Computed values

r2SCAN+rVV10 predicts that trigonal Al2 Bi3 In1 in P3m1, No. 156 has a unit cell volume of 156.5 Å³ and a number of formula units Z of 1. DFT-r2SCAN gives LiRhAl2 in Fm-3m a unit cell volume (Z = 4) of 217.1 Å³. PBE+U predicts that hexagonal Eu1 Rh2 Si1 in P6_3/mmc, No. 194 has a unit cell volume (24 atoms) of 426.0 Å³. DFT-PBEsol gives CuInSe2 in R-3m a unit cell volume (hexagonal axes) of 313.1 Å³, a number of atoms in the cell of 12 and a volume per atom of 26.09 Å³. GFN1-xTB (tight binding) gives monoclinic Al1 B5 N3 P3 in C2, No. 5 a unit cell volume of 355.6 Å³, a number of atoms in the cell of 24 and a volume per atom of 14.81 Å³. DFT-PBEsol gives SnCu in R-3m a unit cell volume (hexagonal axes, Z = 3) of 109.1 Å³ and a volume per atom of 18.18 Å³. HSE12s predicts that TiHfWC3 in Imm2 has a unit cell volume (12 atoms) of 128.6 Å³. r2SCAN+rVV10 predicts that orthorhombic Ag1 Mn1 Te2 in Ibam, No. 72 has a unit cell volume of 439.5 Å³ and a number of atoms in the cell of 16.